## Cu2InSe2S (space group Cc)
LDA results
near-Fermi-level density of states (DOS, window half-width ≈ 0.4 eV): 0.470 states/eV per atom